First-principles data

Within DFT-r2SCAN, AgZn2In (Cm) is found to have a product of resistivity and electron mean free path along the least favourable axis of 14.4 ×10⁻¹⁶ Ω m².
Gd2B3C2 (#65) was studied in DFT-r2SCAN, where its product of resistivity and electron mean free path along the least favourable axis equals 24.6 ×10⁻¹⁶ Ω m².
Within DFT-r2SCAN, Lu5In3O (I4/mcm) is found to have a product of resistivity and electron mean free path along the least favourable axis of 75.2 ×10⁻¹⁶ Ω m².
Within r2SCAN+rVV10, SbAs3 (#166) is found to have a product of resistivity and electron mean free path along the least favourable axis of 68.8 ×10⁻¹⁶ Ω m².
Within DFT-r2SCAN, Ni7Mn2Y3 (#166) is found to have a product of resistivity and electron mean free path along the least favourable axis of 28.1 ×10⁻¹⁶ Ω m².
Al3CuMg (#62) was studied in DFT-r2SCAN, where its product of resistivity and electron mean free path along the least favourable axis equals 24.3 ×10⁻¹⁶ Ω m².
Within DFT-r2SCAN, W2N3 (#8) is found to have a product of resistivity and electron mean free path along the least favourable axis of 319 ×10⁻¹⁶ Ω m².
AuYSb (#156) was studied in r2SCAN+rVV10, where its product of resistivity and electron mean free path along the least favourable axis equals 21.0 ×10⁻¹⁶ Ω m².
PtRhNb2 (#123) was studied in DFT-r2SCAN, where its product of resistivity and electron mean free path along the least favourable axis equals 7.07 ×10⁻¹⁶ Ω m².
Within DFT-r2SCAN, TaAgAu4 (P4/mmm) is found to have a product of resistivity and electron mean free path along the least favourable axis of 18.3 ×10⁻¹⁶ Ω m².
SrCu6Ge2 (P4/mmm) was studied in DFT-r2SCAN, where its product of resistivity and electron mean free path along the least favourable axis equals 16.9 ×10⁻¹⁶ Ω m².
Within DFT-r2SCAN, Pd4Zr3Ge4 (#71) is found to have a product of resistivity and electron mean free path along the least favourable axis of 108 ×10⁻¹⁶ Ω m².